{"formula": "tetragonal BaV7O9", "sg": "P4/mmm", "xc": "r2SCAN+U", "computed band gap [eV]": 0.00}
{"formula": "monoclinic Y6CuSe3S2", "sg": "C2/m", "case": "(010) face, slab thickness = 5.9 Å", "xc": "DFT-r2SCAN", "computed band gap [eV]": 0.00}